crystal  space group  theory  result
trigonal ordered Mg<sub>0.5</sub>Cd<sub>0.5</sub>Te  P3m1, trigonal  DFT (PBE)  volume of the unit cell (4 atoms) 141.5 Å³; volume per atom 35.37 Å³
trigonal Zr<sub>2</sub>MoSiC<sub>4</sub>  P3m1, trigonal  DFT (PBEsol)  volume of the unit cell (Z = 1) 109.9 Å³; volume per atom 13.74 Å³
Sn3Ta2NbSe6  P63  r²SCAN+rVV10  volume of the unit cell 552.5 Å³; number of formula units Z 2
tetragonal AgCuBi  I4/mmm, tetragonal  MS-PBEl  volume of the unit cell 238.3 Å³; number of atoms in the cell 12; volume per atom 19.85 Å³
pyrochlore lanthanum dititanate  -  DFT (PBEsol)  volume of the unit cell (Z = 8) 1114 Å³
ErRh2B2C  I4/mmm  DFT (PBEsol)  volume of the unit cell (Z = 2) 143.0 Å³
cubic CuGeSb  P2<sub>1</sub>3, cubic  r2SCAN meta-GGA  volume of the unit cell (12 atoms) 235.0 Å³; volume per atom 19.58 Å³
tetragonal Hg<sub>2</sub>GeSiAs<sub>4</sub>  I-42m, tetragonal  DFT-LDA  volume of the unit cell 388.1 Å³; number of formula units Z 2; volume per atom 24.26 Å³